Calculated properties

crystal & symmetry & case & theory & remark & result \\
\hline
CrBaSe2F & P21/m & - & r2SCAN & - & C44 41.5 GPa; C55 23.2 GPa; C66 28.2 GPa; C15 4.2 GPa; C25 2.6 GPa; C35 5.7 GPa \\
copper(II) cyanamide (CuCN2) & Cmcm & - & r2SCAN & doubtful: it includes the strain energy of another functional's geometry & E_form 0.3 eV per atom \\
GaAlIn3PAs4 & C2 & -4.5% equibiaxial strain in (100) & PET-MAD-S 1.6 (machine-learned potential) & - & elastic strain energy 30.21 meV/atom; direction-averaged in-plane stress σip (positive for tension) -4.481 GPa \\
Au4B & R-3m & -2.4% biaxial strain in the (0001) plane & LDA & - & density of electronic states g(E) within roughly 0.2 eV on either side of the Fermi level 0.364 states/eV per atom \\
C10H15Br2N3Zn & P-1 & - & HSE06 & - & computed E_gap 3.6 eV \\
AlGa2Te3 & C2/m & holes in the valence band & r2SCAN + spin-orbit coupling & - & peak τ-scaled power factor σS²/τ at 300 K 6.7 ×10¹⁰ W/(m K² s); peak τ-scaled power factor σS²/τ at 600 K 14 ×10¹⁰ W/(m K² s); peak τ-scaled power factor σS²/τ at 900 K 22 ×10¹⁰ W/(m K² s) \\
MnGdCsS3 & Cmcm & - & r2SCAN+rVV10 & - & magnetization M 0.0 Bohr magnetons per atom \\
Cd12Au7K2 & P-6 & - & r2SCAN, harmonic & - & maximum phonon frequency (r2SCAN) 150 cm⁻¹; lowest cell-doubling phonon frequency (r2SCAN, negative if imaginary) 13 cm⁻¹; ω_upper/ω_lower of the lowest phonon gap (r2SCAN, 1 if none) 1; r2SCAN rms vibrational amplitude of Au per Cartesian direction at 0 K 0.04067 angstrom; centroid of the Au-projected phonon DOS calculated with r2SCAN 71 cm⁻¹; Au-sublattice mean force constant at the r2SCAN level 74 N/m \\
InAlAs (31.25% In)/InGaAs (31.25% In) interface, strained to InP (001) & - & - & HSE06 + spin-orbit coupling & - & band offset CBM(second layer) − CBM(first layer) -0.764 eV; band offset VBM(first layer) − VBM(second layer) -0.356 eV; computed Eg(first layer) 1.709 eV; computed Eg(second layer) 0.589 eV \\
CuC5N2H5I & P-1 & - & r2SCAN+rVV10 & - & elastic shear modulus 8.7 GPa; elastic modulus (E) 22.9 GPa; Poisson's ratio (μ) 0.32; density 2.87 g/cc; inverse volume compressibility 16.2 GPa; AU 7.4 \\
Pb3Lu & Pm-3m & spin-orbit: if heavy & Eliashberg theory (on r2SCAN's linear response, with PBEsol's spin-orbit correction) & - & Tc (isotropic Migdal–Eliashberg) 5.5 K; anisotropic Eliashberg Tc (r2SCAN, with any spin-orbit correction) 5.7 K; λep 1.43; logarithmic average phonon frequency ω_log in r2SCAN, including any spin-orbit correction 4.4 meV; Sommerfeld coefficient γ (r2SCAN, SOC-corrected where applicable) 15.45 mJ/(mol K²); intrinsic London penetration depth from r²SCAN, with any correction for spin-orbit coupling 58 nm \\
SrY2O4 & Cmcm & O vacancy, site 4c at 0 0.45 0.25 & r2SCAN with HSE06 band edges & further charges may be stable & unpaired electron number in the q = +2 state 0.00; unpaired electron number in the q = +1 state 1; unpaired electron number in the q = 0 state 0.00 \\
ordered Ga0.25Al0.75P & P-43m & antisite P on the Ga sublattice, at the chemical potential limit most favorable to the defect & r2SCAN with HSE06 band edges & - & defect formation energy E^f for a mid-gap Fermi level 1.62 eV \\
Al2NiMn & P4/mmm & - & PBEsol+DMFT at 600 K with a fixed double counting, paramagnetic & - & DMFT spectral gap in the paramagnetic state 0.0 eV; max. local √⟨m_z²⟩ (DMFT) 2.92 μB; long-lived local magnetic moment (DMFT) 2.48 μB \\
CuPtPdSc & I-4m2 & - & r2SCAN & - & D(EF) with spin-orbit interaction 0.27 per eV per atom \\
MgSrB2O5 & P21/c & - & r2SCAN & - & B 2p orbital occupancy per atom 1.1; normalized first moment of the occupied B 2p projected density of states about the VBM -4.24 eV; O 2p orbital occupancy per atom 5.1; normalized first moment of the occupied O 2p projected density of states about the VBM -2.48 eV \\
LaCaB5O10 & P21/c & - & r2SCAN & - & E_above_hull 0.0 meV/atom; atomization energy per atom 6.82 eV per atom; density 3.86 g/cc \\
Sn4Li6S5 & C2/m & - & HSE06 & - & computed E_gap 0.5 eV \\
Heusler SnFeCo2 & - & - & r2SCAN & - & E_form -0.1 eV per atom \\
MgSr2Ba & I4/mmm & - & r2SCAN & - & C11 24.6 GPa; C12 4.9 GPa; C13 10.6 GPa; C33 19.3 GPa; C44 11.6 GPa; C66 10.6 GPa \\
Ag2PdSc3 & P4/mmm & - & PBEsol+DMFT & - & long-time d-shell moment in the paramagnet (maximum over sites) 0.008 μB; maximum instantaneous local moment of a d shell 0.737 μB; quasiparticle mass enhancement 1.002 \\
Zn3WN4 & Pmn21 & Zn on W's site, in equilibrium with the phases into which the crystal would decompose & r2SCAN with HSE06 band edges & - & formation energy at the VBM for charge state +2 3.83 eV; formation energy at the VBM for charge state +1 5.34 eV; formation energy at the VBM for charge state -1 8.86 eV; formation energy at the VBM for charge state -2 10.59 eV; formation energy at the VBM for charge state -3 12.92 eV; formation energy at the VBM for charge state -4 15.80 eV \\
half-Heusler BiPdLa & - & holes in the valence band & r2SCAN + spin-orbit coupling & The undoped crystal's own electrons and holes change the coefficient by 10 μV/K or more up to 10¹⁸ per cm³ at 300 K, up to 10¹⁹ at 600 K and up to 10²⁰ at 900 K, and the second set's often at heavier doping and lower temperature too. Those values, of which some even have their sign reversed, hang on the gap, and on giving electrons and holes the same relaxation time. HSE06 gives these bands a gap of 0.24 eV & (S²σ/τ)_max at T = 900 K subject to abs(S) ≥ 100 μV/K 16 ×10¹⁰ W/(m K² s) \\
Ni6Cu2N & Fm-3m & - & r2SCAN & - & magnetization M 0.0 Bohr magnetons per atom \\